Calculated properties

## monoclinic ZrO2 in P21/c, Mg dopant on a Zr site next to a Hf dopant on a Zr site (MgZr–HfZr)
r2SCAN results
metastable (0/1−) thermodynamic transition level above the valence band edge: 0.75 eV
metastable (1−/2−) thermodynamic transition level above the valence band edge: 0.35 eV